Within ωB97X, Na2CuAg3Cl6 (C2) (-3.6% biaxial strain in the (100) plane) is found to have a theoretical E_g of 7.45 eV.